Compound, Symmetry, Functional, Remark, Result
Ta5Cu, #123, PET-OMAD-S (machine-learned potential), -, cell volume (Z = 1) 100.1 Å³; volume per atom 16.69 Å³
MnTe, #136, GGA-PBEsol, not the ground state, cell volume 255.0 Å³; number of formula units Z 4
Cu2MgGeTe4, #121, r²SCAN, -, cell volume (16 atoms) 455.4 Å³
ordered SnZnSe1.5Te0.5, #5, HSE, doubtful: it relaxed to a cell whose proportions differ from the given one's by over 8%, cell volume (16 atoms) 446.1 Å³
Rb2SnCl6, #225, r²SCAN+rVV10, -, unit-cell volume (36 atoms) 1005 Å³
Fe2GeO5, #58, HSE, -, cell volume 398.4 Å³; number of formula units Z 4
Ruddlesden-Popper Sr2MoO4, -, CHGNet 0.3.0 (machine-learned potential), -, unit cell volume (Z = 2) 210.0 Å³
ordered In4PbAs0.5P1.5, #6, r²SCAN+rVV10, -, unit cell volume (14 atoms) 345.3 Å³; volume per atom 24.66 Å³